La<sub>3</sub>In<sub>5</sub>S<sub>12</sub> in Ia-3d / r2SCAN+rVV10 / compression modulus 71 GPa